Simulation summary

1. Sr5SnSe6 [C2/m, monoclinic], electrons: r2SCAN + spin-orbit coupling S (600 K, doping 1e+18 cm⁻³) -585 μV K⁻¹, S (600 K, doping 1e+19 cm⁻³) -388 μV K⁻¹, S (600 K, doping 1e+20 cm⁻³) -198 μV K⁻¹, S (600 K, doping 1e+21 cm⁻³) -52 μV K⁻¹
2. CdTaNi2 [P4/mmm]: r²SCAN elastic stiffness constant C13 96.98 GPa, elastic stiffness constant C33 198.0 GPa, elastic stiffness constant C44 55.14 GPa, Voigt-Reuss-Hill Poisson ratio ν_VRH 0.323, vL (polycrystal) 4.412 km s⁻¹, shear sound speed (polycrystalline) 2.256 km s⁻¹